triclinic Nb<sub>3</sub>Te<sub>5</sub> (space group #1) by r2SCAN+rVV10 → ⟨V<sub>Bader</sub>⟩(Nb) 16.2 Å^3, ⟨V<sub>Bader</sub>⟩(Te) 31.4 Å^3
orthorhombic NiRhCu<sub>6</sub> (space group #38) by r²SCAN → ⟨V<sub>Bader</sub>⟩(Ni) 11.4 Å^3, ⟨V<sub>Bader</sub>⟩(Rh) 15.1 Å^3, ⟨V<sub>Bader</sub>⟩(Cu) 11.2 Å^3
La6IrIn2 (space group P-62m) by r²SCAN → ⟨V<sub>Bader</sub>⟩(La) 29.1 Å^3, ⟨V<sub>Bader</sub>⟩(Ir) 32.4 Å^3, ⟨V<sub>Bader</sub>⟩(In) 41.0 Å^3
Li2VTeO6 (space group Pnn2) by r²SCAN → ⟨V<sub>Bader</sub>⟩(Li) 3.0 Å^3, ⟨V<sub>Bader</sub>⟩(V) 6.9 Å^3, ⟨V<sub>Bader</sub>⟩(Te) 8.6 Å^3, ⟨V<sub>Bader</sub>⟩(O) 13.4 Å^3
orthorhombic TiCoCu (space group #63) by r²SCAN → ⟨V<sub>Bader</sub>⟩(Ti) 9.5 Å^3, ⟨V<sub>Bader</sub>⟩(Co) 14.8 Å^3, ⟨V<sub>Bader</sub>⟩(Cu) 13.4 Å^3
orthorhombic SrCa<sub>2</sub> (space group #59) by r²SCAN → ⟨V<sub>Bader</sub>⟩(Sr) 41.3 Å^3, ⟨V<sub>Bader</sub>⟩(Ca) 50.0 Å^3
tetragonal Sc<sub>6</sub>InBi (space group #123) by r²SCAN → ⟨V<sub>Bader</sub>⟩(Sc) 17.7 Å^3, ⟨V<sub>Bader</sub>⟩(In) 40.4 Å^3, ⟨V<sub>Bader</sub>⟩(Bi) 42.1 Å^3
tetragonal CaCd<sub>4</sub>F<sub>10</sub> (space group #139) by r²SCAN → ⟨V<sub>Bader</sub>⟩(Ca) 11.2 Å^3, ⟨V<sub>Bader</sub>⟩(Cd) 13.7 Å^3, ⟨V<sub>Bader</sub>⟩(F) 13.1 Å^3
cubic YNiPdIn (space group #216) by r²SCAN → ⟨V<sub>Bader</sub>⟩(Y) 14.1 Å^3, ⟨V<sub>Bader</sub>⟩(Ni) 17.5 Å^3, ⟨V<sub>Bader</sub>⟩(Pd) 21.3 Å^3, ⟨V<sub>Bader</sub>⟩(In) 19.6 Å^3
monoclinic AlNSeBr<sub>3</sub> (space group #14) by r2SCAN+rVV10 → ⟨V<sub>Bader</sub>⟩(Al) 4.9 Å^3, ⟨V<sub>Bader</sub>⟩(N) 15.1 Å^3, ⟨V<sub>Bader</sub>⟩(Se) 23.3 Å^3, ⟨V<sub>Bader</sub>⟩(Br) 40.4 Å^3
rhombohedral HfNbC<sub>2</sub> (space group #166) by r²SCAN → ⟨V<sub>Bader</sub>⟩(Hf) 10.9 Å^3, ⟨V<sub>Bader</sub>⟩(Nb) 11.0 Å^3, ⟨V<sub>Bader</sub>⟩(C) 12.7 Å^3
NaIn2UI6 (space group R3) by r2SCAN+U → ⟨V<sub>Bader</sub>⟩(Na) 10.7 Å^3, ⟨V<sub>Bader</sub>⟩(In) 34.9 Å^3, ⟨V<sub>Bader</sub>⟩(U) 24.5 Å^3, ⟨V<sub>Bader</sub>⟩(I) 55.1 Å^3
rhombohedral CaBi<sub>2</sub>Te<sub>4</sub> (space group #166) by r2SCAN+rVV10 → ⟨V<sub>Bader</sub>⟩(Ca) 14.8 Å^3, ⟨V<sub>Bader</sub>⟩(Bi) 27.1 Å^3, ⟨V<sub>Bader</sub>⟩(Te) 43.0 Å^3
Mg2Rh5SnB2 (space group P4/mbm) by r²SCAN → ⟨V<sub>Bader</sub>⟩(Mg) 5.5 Å^3, ⟨V<sub>Bader</sub>⟩(Rh) 18.6 Å^3, ⟨V<sub>Bader</sub>⟩(Sn) 15.5 Å^3, ⟨V<sub>Bader</sub>⟩(B) 7.5 Å^3
rhombohedral Sc<sub>2</sub>Al<sub>3</sub>Ge (space group #166) by r²SCAN → ⟨V<sub>Bader</sub>⟩(Sc) 12.9 Å^3, ⟨V<sub>Bader</sub>⟩(Al) 17.4 Å^3, ⟨V<sub>Bader</sub>⟩(Ge) 27.9 Å^3
rhombohedral LaSc<sub>2</sub>Mg<sub>9</sub> (space group #166) by r²SCAN → ⟨V<sub>Bader</sub>⟩(La) 30.6 Å^3, ⟨V<sub>Bader</sub>⟩(Sc) 19.4 Å^3, ⟨V<sub>Bader</sub>⟩(Mg) 18.5 Å^3
trigonal Ba<sub>3</sub>Fe<sub>2</sub>GaO<sub>9</sub> (space group #164) by r2SCAN+U → ⟨V<sub>Bader</sub>⟩(Ba) 19.8 Å^3, ⟨V<sub>Bader</sub>⟩(Fe) 7.0 Å^3, ⟨V<sub>Bader</sub>⟩(Ga) 7.2 Å^3, ⟨V<sub>Bader</sub>⟩(O) 11.8 Å^3
Mg3Rh2AgIn3 (space group P-62m) by r²SCAN → ⟨V<sub>Bader</sub>⟩(Mg) 6.1 Å^3, ⟨V<sub>Bader</sub>⟩(Rh) 24.2 Å^3, ⟨V<sub>Bader</sub>⟩(Ag) 28.7 Å^3, ⟨V<sub>Bader</sub>⟩(In) 22.5 Å^3
triclinic C<sub>13</sub>H<sub>18</sub>ClNO (space group #2) by r2SCAN+rVV10 → ⟨V<sub>Bader</sub>⟩(C) 9.4 Å^3, ⟨V<sub>Bader</sub>⟩(H) 6.5 Å^3, ⟨V<sub>Bader</sub>⟩(O) 16.9 Å^3, ⟨V<sub>Bader</sub>⟩(N) 10.0 Å^3, ⟨V<sub>Bader</sub>⟩(Cl) 28.3 Å^3
triclinic C<sub>18</sub>H<sub>10</sub>F<sub>6</sub> (space group #2) by r2SCAN+rVV10 → ⟨V<sub>Bader</sub>⟩(C) 9.8 Å^3, ⟨V<sub>Bader</sub>⟩(H) 6.2 Å^3, ⟨V<sub>Bader</sub>⟩(F) 15.6 Å^3
triclinic C<sub>24</sub>H<sub>42</sub>As<sub>2</sub>Cl<sub>2</sub>Pd (space group #2) by r2SCAN+rVV10 → ⟨V<sub>Bader</sub>⟩(Pd) 19.9 Å^3, ⟨V<sub>Bader</sub>⟩(C) 10.6 Å^3, ⟨V<sub>Bader</sub>⟩(As) 15.0 Å^3, ⟨V<sub>Bader</sub>⟩(H) 6.7 Å^3, ⟨V<sub>Bader</sub>⟩(Cl) 33.1 Å^3
tetragonal Gd<sub>2</sub>RuOsP<sub>2</sub>O<sub>2</sub> (space group #115) by r²SCAN → ⟨V<sub>Bader</sub>⟩(Gd) 15.3 Å^3, ⟨V<sub>Bader</sub>⟩(Ru) 16.5 Å^3, ⟨V<sub>Bader</sub>⟩(Os) 18.7 Å^3, ⟨V<sub>Bader</sub>⟩(P) 18.3 Å^3, ⟨V<sub>Bader</sub>⟩(O) 12.7 Å^3
orthorhombic VNiZn (space group #59) by r²SCAN → ⟨V<sub>Bader</sub>⟩(V) 11.1 Å^3, ⟨V<sub>Bader</sub>⟩(Ni) 13.5 Å^3, ⟨V<sub>Bader</sub>⟩(Zn) 12.5 Å^3
orthorhombic V<sub>2</sub>CrRh<sub>5</sub> (space group #55) by r²SCAN → ⟨V<sub>Bader</sub>⟩(V) 9.4 Å^3, ⟨V<sub>Bader</sub>⟩(Cr) 10.3 Å^3, ⟨V<sub>Bader</sub>⟩(Rh) 15.8 Å^3